ZrTeS (#12) by r²SCAN+rVV10 => elastic shear modulus 19.3 GPa, Young's modulus (Y) 47.6 GPa, Poisson ratio (ν) 0.23, ρ_calc 5.07 g cm⁻³, bulk modulus 25.8 GPa, universal anisotropy factor AU 3.5
Mg2Zn2SeTe3 (#115) by DFT (PBEsol) (remark: without LO-TO splitting) => highest Γ-point phonon frequency 309 cm⁻¹
potassium sodium cerium chloride (K2NaCeCl6) (#14) by r²SCAN+U => spontaneous magnetization 0.039 T
calcium iron rhodium germanide (CaFeRhGe2) (#119) by r²SCAN + SOC => magnetocrystalline anisotropy K 0.24 MJ/m³, E_MCA 0.13 meV per magnetic atom
intermetallic Ta2Nb3Au (#123) by DFT (r2SCAN) => 5d orbital population per Ta atom (occupied states) 4.0, centre of gravity of the occupied Ta 5d states with respect to the Fermi energy -1.79 eV, 4d orbital population per Nb atom (occupied states) 4.3, centre of gravity of the occupied Nb 4d states with respect to the Fermi energy -1.92 eV, 5d orbital population per Au atom (occupied states) 9.5, centre of gravity of the occupied Au 5d states with respect to the Fermi energy -5.44 eV
intermetallic Mg8RuPd2 (#71) by DFT (r2SCAN) => ρλ along the worst axis 23.7 ×10⁻¹⁶ Ω m²
Hf4NSe5 (#12) by DFT (r2SCAN) => bulk modulus B0 70 GPa
Immm RbO(001) on I-42d CuInSe2(110) by r²SCAN+rVV10 => work of separation 0.489 J m⁻², shortest nearest-neighbour distance across the interface 3.43 Å, interface dipole (ID) -3.07 eV
magnesium titanium nitride (MgTi2N3) (#71) by r²SCAN, from the optical spectrum => free-carrier plasma energy 4.56 eV
BeCdSn2P4 (I-4), 119Sn Mössbauer spectrum by DFT (r2SCAN) => mean isomer shift δ with respect to CaSnO3 or SnO2 1.64 mm/s
BaPt3GeP (Cmcm) by DFT (r2SCAN) => bare conduction-electron plasma energy Ep 3.32 eV, minimum principal-axis bare plasma energy ħω_p,min 2.52 eV, energy of the lowest-lying plasmon 11.76 eV, solar absorptance of an opaque sample 53 %, visible light transmittance of a 10 nm film 30 %, bandwidth of hyperbolic dispersion 0.00 eV
PtSO4 (#23) by r²SCAN+rVV10 => energy above hull (E_hull) 111 meV atom⁻¹, crystal binding energy relative to isolated atoms 4.33 eV/atom, ρ_calc 6.06 g cm⁻³, E_form (SOC) -0.892 eV/atom
vanadium mercury carbide (V2Hg2C) (#164) by DFT (r2SCAN) => magnetic moment per atom 0.00 Bohr magnetons per atom
intermetallic Mg2IrZn (#59) by DFT (r2SCAN) => color coordinate L* 82, CIELAB a* -1, CIELAB yellow-blue coordinate b* 4, chroma C* 4
Pd5SbTe (#123) by DFT (r2SCAN) => Fermi-level density of states 0.57 per eV per atom
vanadium tungsten oxide (V5W3O20) (#1) by r²SCAN+U => spontaneous magnetization 0.098 T
Cs3Bi2Br9 perovskite(10-11) surface, outermost layer a half layer of Br, subsurface CsBr, from the bulk band edges by hybrid DFT (HSE06) => surface EA 3.44 eV
CdIn2Se3S (#166) by r²SCAN+rVV10 => elastic shear modulus 20 GPa, Young's modulus (Y) 54 GPa
Te3SeO8 (#2), electrons in the conduction band by r²SCAN + SOC => S (600 K, doping 1e+18 cm⁻³) -685 μV K⁻¹, S (600 K, doping 1e+19 cm⁻³) -487 μV K⁻¹, S (600 K, doping 1e+20 cm⁻³) -292 μV K⁻¹, S (600 K, doping 1e+21 cm⁻³) -119 μV K⁻¹
lanthanum manganese boride (LaMnB) (#129) by DFT (r2SCAN) (remark: the magnetic order is undecided) => magnetic moment per atom 0.00 Bohr magnetons per atom
intermetallic MgAu3Zn3 (#148) by DFT (r2SCAN) => principal EFG component Vzz at the Mg site 0.74 ×10²¹ V/m², asymmetry parameter of the electric field gradient at Mg 0.00, magnitude of e²qQ/h at the Mg site 3.54 MHz, highest pure quadrupole resonance frequency of magnesium 1.06 MHz, principal EFG component Vzz at the Zn site 5.36 ×10²¹ V/m², asymmetry parameter of the electric field gradient at Zn 0.35
Pb6B10O21 (#2), Ge at the B position, Wyck. 2i, x/a = 0.44, y/b = 0.57, z/c = 0.8 by r²SCAN with HSE06 band edges => number of unpaired electrons in the +1 charge state 0.00, number of unpaired electrons in the -1 charge state 0.00, number of unpaired electrons in the -2 charge state 1, number of unpaired electrons in the -3 charge state 0.00
Sr2NiCuN (P4/mmm) by DFT (r2SCAN) => σ_abs/V for a small spherical nanoparticle in water at λ = 400–700 nm 26 μm²/μm³, σ_abs/V for a small spherical nanoparticle in water at λ = 700–1350 nm 8.1 μm²/μm³
Ti2PdCu (P4/mmm) by DFT (PBEsol) => heat of formation -0.28 eV/atom